DFT results

| Formula | Space group | measured | Theory | Result |
|---|---|---|---|---|
| H1 I1 N2 Sr4 | R-3m | - | r2SCAN | distance to the convex hull 12 meV/atom; E_coh per atom 3.57 eV atom⁻¹; ρ 4.50 g/cm3; formation energy with SOC -1.019 eV atom⁻¹ |
| C28H34CoN4O12 | P-1 | - | r²SCAN+rVV10 | distance to the convex hull 162 meV/atom; E_coh per atom 4.87 eV atom⁻¹; ρ 1.58 g/cm3 |
| F6 Fe1 Ni1 Tl2 | I4/mmm | - | r²SCAN+U | distance to the convex hull 0.0 meV/atom; ρ 7.48 g/cm3; formation energy with SOC -2.211 eV atom⁻¹ |
| C₁₂H₁₄N₄O₄ | Fdd2 | - | r²SCAN+rVV10 | distance to the convex hull 210 meV/atom; E_coh per atom 4.87 eV atom⁻¹; ρ 1.53 g/cm3 |
| Cr1 Cu1 S3 Sr1 | P2₁/m | - | r2SCAN | distance to the convex hull 31 meV/atom; E_coh per atom 4.32 eV atom⁻¹; ρ 4.33 g/cm3 |
| Ca1 S7 Y4 | Cm | - | r2SCAN | distance to the convex hull 27 meV/atom; E_coh per atom 5.66 eV atom⁻¹; ρ 3.70 g/cm3 |
| beta-lanthanum pentaborate | - | - | r2SCAN | distance to the convex hull 0.0 meV/atom; E_coh per atom 6.89 eV atom⁻¹; ρ 3.75 g/cm3 |
| CsRb2NpF6 | C2/m | - | r²SCAN+U | distance to the convex hull 65 meV/atom; ρ 4.52 g/cm3 |
| Cs1 S3 Tl1 V1 | P-1 | - | r²SCAN+rVV10 | distance to the convex hull 12 meV/atom; E_coh per atom 4.00 eV atom⁻¹; ρ 4.53 g/cm3; formation energy with SOC -1.089 eV atom⁻¹ |
| Cl8 Mn1 Tl5 | Cmmm | - | r²SCAN+U+rVV10 | distance to the convex hull 115 meV/atom; ρ 4.64 g/cm3; formation energy with SOC -1.066 eV atom⁻¹ |
| Mg2 N4 W1 Zn1 | I-42m | - | r2SCAN | distance to the convex hull 32 meV/atom; E_coh per atom 4.83 eV atom⁻¹; ρ 5.82 g/cm3; formation energy with SOC -0.819 eV atom⁻¹ |
| Be2 F5 K1 | C2 | - | r2SCAN | distance to the convex hull 0.0 meV/atom; E_coh per atom 5.04 eV atom⁻¹; ρ 2.44 g/cm3 |
| I2 La1 O2 U1 | P4mm | - | r²SCAN+rVV10 | distance to the convex hull 2 meV/atom; E_coh per atom 5.94 eV atom⁻¹; ρ 7.17 g/cm3; formation energy with SOC -2.768 eV atom⁻¹ |
| Rb4H2IBr | P2/m | - | r²SCAN+rVV10 | distance to the convex hull 40 meV/atom; E_coh per atom 2.39 eV atom⁻¹; ρ 3.23 g/cm3; formation energy with SOC -1.020 eV atom⁻¹ |
| C₁₀H₉Mo₂N₃O₈ | P-1 | - | r²SCAN+rVV10 | distance to the convex hull 199 meV/atom; E_coh per atom 5.26 eV atom⁻¹; ρ 2.43 g/cm3 |
| Ca3 Mg1 Mn1 O6 | R-3c | - | r²SCAN+U | distance to the convex hull 0.0 meV/atom; ρ 3.88 g/cm3 |
| K5AtCl4 | R-3m | - | r²SCAN+rVV10 | distance to the convex hull 16 meV/atom; ρ 2.74 g/cm3; formation energy with SOC -2.089 eV atom⁻¹ |
| monoclinic lithium metavanadate | C2/c | density 3.0005 g/cm³ (monoclinic) | r2SCAN | distance to the convex hull 0.0 meV/atom; E_coh per atom 5.48 eV atom⁻¹; ρ 3.03 g/cm3 |
| Ba2 Li1 O6 Pt1 | Fm-3m | - | r2SCAN | distance to the convex hull 16 meV/atom; E_coh per atom 4.64 eV atom⁻¹; ρ 7.12 g/cm3; formation energy with SOC -1.820 eV atom⁻¹ |
| SiO₂ (silica) | I4/mmm | SiO2 (amorphous, fused quartz fiber): density 2.2 g/cm³; SiO2 (phase not stated): cohesive energy 6.41 eV per atom | r2SCAN | distance to the convex hull 18 meV/atom; E_coh per atom 6.45 eV atom⁻¹; ρ 1.79 g/cm3 |
| KCuBr3 | P21/c | - | r²SCAN+U+rVV10 | distance to the convex hull 0.0 meV/atom; ρ 4.18 g/cm3 |
| Bi1 O8 Rb1 S2 | R-3 | - | r2SCAN | distance to the convex hull 0.0 meV/atom; E_coh per atom 4.29 eV atom⁻¹; ρ 4.35 g/cm3; formation energy with SOC -1.608 eV atom⁻¹ |
| monoclinic silver thiocyanate | - | density 3.746 g/cm³ | r2SCAN | distance to the convex hull 268 meV/atom; E_coh per atom 4.34 eV atom⁻¹; ρ 3.85 g/cm3 |
| Cs2AlF5 | Pmn21 | - | r2SCAN | distance to the convex hull 0.0 meV/atom; E_coh per atom 4.68 eV atom⁻¹; ρ 4.19 g/cm3 |
| Cu1 Gd1 O2 | P6₃/mmc | - | r2SCAN | distance to the convex hull 21 meV/atom; E_coh per atom 5.90 eV atom⁻¹; ρ 6.56 g/cm3 |
| CaMgPBr | R-3m | - | r²SCAN+rVV10 | distance to the convex hull 3 meV/atom; E_coh per atom 3.84 eV atom⁻¹; ρ 2.86 g/cm3 |
| Li₂NiF₄ (lithium tetrafluoronickelate(II)) | Imma | Li2NiF4 (inverse spinel, Fd-3m): density 3.44 g/cm³ | r²SCAN+U | distance to the convex hull 6 meV/atom; ρ 3.49 g/cm3 |
| O2F | Cm | - | r²SCAN+rVV10 | distance to the convex hull 4 meV/atom; E_coh per atom 2.29 eV atom⁻¹; ρ 2.16 g/cm3 |
| Gd3 La1 S6 | P2₁/m | - | r2SCAN | distance to the convex hull 0.0 meV/atom; E_coh per atom 5.78 eV atom⁻¹; ρ 5.40 g/cm3 |
| Eu2H2ICl | P4mm | - | r2SCAN | distance to the convex hull 15 meV/atom; E_coh per atom 3.47 eV atom⁻¹; ρ 5.86 g/cm3; formation energy with SOC -1.529 eV atom⁻¹ |
| Ca1 Cl6 Mn1 Tl2 | R-3 | - | r²SCAN+U+rVV10 | distance to the convex hull 19 meV/atom; ρ 4.44 g/cm3; formation energy with SOC -1.745 eV atom⁻¹ |
| Pb2CuNpS5 | Cmc21 | - | r2SCAN | distance to the convex hull 49 meV/atom; E_coh per atom 4.13 eV atom⁻¹; ρ 6.84 g/cm3; formation energy with SOC -0.893 eV atom⁻¹ |